Ba2MgSbAs [Cmc21, #36] | r2SCAN and r2SCAN+rVV10 | na: 2.952 | n (E ∥ b): 2.861 | refractive index nc (E ∥ c): 2.896
LaAgNb2O7 [I-4m2] | r²SCAN | refractive index for light polarized perpendicular to the c axis: 2.172 | refractive index nc (E ∥ c): 2.184
lanthanum gallium oxide (La3GaO6) [Cmc21, #36] | r²SCAN | na: 2.001 | n (E ∥ b): 1.996 | refractive index nc (E ∥ c): 2.020